| Crystal | Symmetry | Case | Theory | Result |
|---|---|---|---|---|
| interface of CdS0.6875Se0.0625Te0.25 with Cd0.4375Hg0.5625Se, strained to GaSb (001) | - | - | HSE06+SOC | electron barrier from the first layer into the second -0.833 eV; hole barrier from the first layer into the second -0.178 eV; calculated first layer's gap 1.412 eV; calculated second layer's gap 0.401 eV |
| (110) intermetallic Mn5Al8 surface | I-43m | - | r2SCAN | surface energy 1.49 J/m² |
| intermetallic YPd9In2 | P4/mmm | neutral missing In atom (v_In), relative to the pure elements, supercell of 24 atoms | SevenNet-l3i5 (machine-learned potential) | formation energy 2.92 eV |
| MgZnS2 | R-3m | - | N12 | lowest optical phonon at the zone centre (negative if imaginary) 81.75 cm⁻¹ |
| intermetallic V3NbMn4 | Pmmm | - | PBEsol | density 8.014 g/cm³; mean distance to the nearest neighbour 2.456 Å; lattice constant a 2.891 Å; lattice constant b 4.086 Å; lattice constant c 8.164 Å; mean distance from the V site to its first shell of neighbours 2.623 Å |
| Y3PdPt2In3 | P-62m | (10-10) surface, ending in half a plane of YPdIn over In | r2SCAN | surface energy 1.35 J/m² |
| strontium iridium gold carbide Sr2IrAuC | P4/mmm | - | r2SCAN | resistivity times mean free path along worst axis 62.0 ×10⁻¹⁶ Ω m² |
| cesium lead rhodium chloride CsPbRhCl6 | P312 | - | r²SCAN+rVV10 | band centre from the valence band top (filled shells, Rh 4d) -2.24 eV; electrons per atom (filled shells, Cl 3p) 5.4; band centre from the valence band top (filled shells, Cl 3p) -2.62 eV |
| CaPtGa | Pnma | (001) surface, ending in Ca over Pt | r2SCAN | outer atoms move out from slab middle (Ca) 0.00 Å |
| CaBiGaO4 | Cmcm | - | r2SCAN | energy above hull 92 meV/atom; cohesive energy 4.73 eV/atom; density 6.17 g/cm³; formation energy with spin-orbit coupling -2.013 eV/atom |
| palladium platinum antimonide Pd9PtSb2 | P4/mmm | - | r2SCAN | interband ε2 (0.5 eV) 114; interband ε2 (0.75 eV) 73; interband ε2 (1 eV) 62; interband ε2 (1.25 eV) 46; interband ε2 (1.5 eV) 34; interband ε2 (2 eV) 24 |
| Nb2Si | I4/mcm | (111) surface | r2SCAN | work function 4.02 eV |